compound; space group; method; result
ScHfPtCu; F-43m; r2SCAN meta-GGA; "Im ε_inter at ħω = 3 eV 5.6; Im ε_inter at ħω = 5 eV 11"
Ag2Al7Zr3; R-3m, no. 166; r2SCAN meta-GGA; "Im ε_inter at ħω = 0.5 eV 40; Im ε_inter at ħω = 0.75 eV 39; Im ε_inter at ħω = 1 eV 37; Im ε_inter at ħω = 1.25 eV 36; Im ε_inter at ħω = 1.5 eV 31; Im ε_inter at ħω = 2 eV 23"
CaRh2Al; P4/mmm; r2SCAN meta-GGA; "Im ε_inter at ħω = 3 eV 7.7; Im ε_inter at ħω = 5 eV 6.7"
Al2OTi3; P4132, no. 213; r2SCAN meta-GGA; "Im ε_inter at ħω = 3 eV 13; Im ε_inter at ħω = 5 eV 11"
B2Ni3Rh; C2/m, no. 12; r2SCAN meta-GGA; "Im ε_inter at ħω = 3 eV 15; Im ε_inter at ħω = 5 eV 9.6"
Ga2Mg3Y3Zn; P-62m, no. 189; r2SCAN meta-GGA; "Im ε_inter at ħω = 3 eV 9.0; Im ε_inter at ħω = 5 eV 6.8"
AlNb12Sn3; Pmmm, no. 47; r2SCAN meta-GGA; "Im ε_inter at ħω = 3 eV 21; Im ε_inter at ħω = 5 eV 9.9"
Co4Ge6La; I-42m, no. 121; r2SCAN meta-GGA; "Im ε_inter at ħω = 3 eV 20; Im ε_inter at ħω = 5 eV 12"